Calculated properties

formula	method	remark	result
monoclinic ZrSe3(001) on top of cubic Si(110), lattice match 2	r2SCAN+rVV10 with HSE06 band edges	-	valence offset (film less substrate) -0.372 eV; conduction offset (film less substrate) -0.541 eV
P41212 SiO2(101) on P63mc AlN(11-20), fit 2	r2SCAN+rVV10 with HSE06 band edges	-	valence offset (film less substrate) -1.26 eV; conduction offset (film less substrate) 0.650 eV
orthorhombic Si2N2O(110) on top of hexagonal AlN(11-20)	r2SCAN+rVV10 with HSE06 band edges	-	valence offset (film less substrate) -0.85 eV; conduction offset (film less substrate) 0.16 eV
cubic PbSe(110) on top of rhombohedral Sr3P2O8(01-12)	r2SCAN+rVV10 with HSE06 band edges	-	valence offset (film less substrate) 3.40 eV; conduction offset (film less substrate) -3.82 eV
hexagonal BaNiO3(10-10) on top of pyroxene-type BiGaO3(010)	r2SCAN+rVV10 with HSE06 band edges	-	valence offset (film less substrate) -0.67 eV; conduction offset (film less substrate) -0.42 eV
cubic KCl(100) on top of cubic CdTe(100), lattice match 2	r2SCAN+rVV10 with HSE06 band edges	-	valence offset (film less substrate) -3.15 eV; conduction offset (film less substrate) 2.15 eV
I-42d CuInSe2(110) on P-4m2 InGaP2(112) [zincblende (110)], fit 2	r2SCAN+rVV10 with dielectric-dependent hybrid r2SCAN band edges	not checked against measurements	valence offset (film less substrate) 0.18 eV; conduction offset (film less substrate) -0.94 eV
cubic ZrOS(110) on top of cubic Y3Al5O12(110)	r2SCAN+rVV10 with HSE06 band edges	-	valence offset (film less substrate) 1.49 eV; conduction offset (film less substrate) -1.28 eV
rhombohedral CuAlO2(01-12) on top of cubic GaAs(110)	r2SCAN+rVV10 with HSE06 band edges	-	valence offset (film less substrate) -0.952 eV; conduction offset (film less substrate) 1.24 eV
C-type Pr2O3(110) on top of cubic K2SiF6(110)	r2SCAN+rVV10 with HSE06 band edges	4f levels left out	valence offset (film less substrate) 4.22 eV; conduction offset (film less substrate) -0.94 eV
cubic InP(110) on top of tetragonal AlGaAs2(100) [zincblende (110)]	r2SCAN+rVV10 with HSE06 band edges	-	valence offset (film less substrate) -0.156 eV; conduction offset (film less substrate) -0.524 eV
hexagonal CaP(10-10) on top of orthorhombic OsP2(001)	r2SCAN+rVV10 with HSE06 band edges	-	valence offset (film less substrate) -0.03 eV; conduction offset (film less substrate) -0.38 eV
cubic CaO(100) on top of rhombohedral Ba3W2O9(11-20)	r2SCAN+rVV10 with HSE06 band edges	-	valence offset (film less substrate) 0.985 eV; conduction offset (film less substrate) 1.37 eV
C2/c BiO2(100) on F-43m BN(110)	r2SCAN+rVV10 with HSE06 band edges	-	valence offset (film less substrate) 1.80 eV; conduction offset (film less substrate) -1.69 eV
cubic MnS(100) on top of orthorhombic GeSe(001)	r2SCAN+rVV10 with HSE06 band edges	-	valence offset (film less substrate) -0.19 eV; conduction offset (film less substrate) 1.30 eV
P-4m2 Ga2AsP(001) [zincblende (100)] on F-43m CuBr(100), fit 2	r2SCAN+rVV10 with HSE06 band edges	not checked against measurements	valence offset (film less substrate) 0.96 eV; conduction offset (film less substrate) 0.54 eV
cubic AlAs(111)A on top of rhombohedral Sb2TeSe2(0001)	r2SCAN+rVV10 with HSE06 band edges	-	valence offset (film less substrate) -0.98 eV
cubic YN(100) on top of tetragonal Ag2BaGeS4(001)	r2SCAN+rVV10 with HSE06 band edges	-	valence offset (film less substrate) 0.749 eV; conduction offset (film less substrate) 0.187 eV
monoclinic Ga2O3(100) on top of rhombohedral SrNiF6(11-20)	r2SCAN+rVV10 with HSE06 band edges	-	valence offset (film less substrate) 2.32 eV; conduction offset (film less substrate) 2.66 eV
zinc-blende AlSb(110) on top of cubic LaAlO3(110)	r2SCAN+rVV10 with HSE06 band edges	-	valence offset (film less substrate) 3.22 eV; conduction offset (film less substrate) -0.10 eV
Fm-3m CaS(100) on R-3m CsICl2(12-32), fit 2	r2SCAN+rVV10 with HSE06 band edges	-	valence offset (film less substrate) 1.95 eV; conduction offset (film less substrate) 2.14 eV
tetragonal MgF2(110) on top of trigonal GeO2(10-10), lattice match 3	r2SCAN+rVV10 with HSE06 band edges	-	valence offset (film less substrate) -1.28 eV; conduction offset (film less substrate) 2.92 eV
sillenite Bi12SiO20(110) on top of trigonal Ag2BaS2(10-11)	r2SCAN+rVV10 with HSE06 band edges	-	valence offset (film less substrate) -1.12 eV
R-3c Cr2O3(01-12) on P21/c TaON(100)	r2SCAN+rVV10 with HSE06 band edges	-	valence offset (film less substrate) -0.370 eV; conduction offset (film less substrate) 1.10 eV